Calculated properties

Task: estimate the r²SCAN result for Sr<sub>3</sub>HfV<sub>2</sub>O<sub>9</sub>(10-12) (P-3m1).
Answer: work function 4.0 eV